- Er₂MgS₄ [Fd3̄m]: DFT-r2SCAN (remark: 4f levels left out) energy above the ground-state hull 0.0 meV/atom, calculated density 4.80 g/cc [experiment: Er2MgS4 (MnY2S4 type, Cmc21): density 5.47 g/cm³ (X-ray)]
- InGaN₂ [I4̄2d]: HSE06 + spin-orbit coupling intrinsic carrier concentration n_i at T = 900 K 3.4e+15 cm^-3